Simulation summary

Ba6SeS3Br2 (space group C2/m) by r2SCAN+rVV10 => volume of the conventional unit cell (24 atoms) 810.0 Å³